Li2Cd2In in R-3m, #166 by DFT-r2SCAN -> magnetic moment 0.00 μB per formula unit
Ta2BC in Cmcm, #63 by DFT-PBEsol -> magnetic moment 0.00 μB per formula unit